FePbPO5 in C2/m, monoclinic; DFT (r2SCAN); net magnetic moment 0.00 μB/formula unit
Sm3InN in Pm-3m; DFT (PBE) (remark: other calculations of this phase find no net moment); total magnetic moment 17.21 μB/formula unit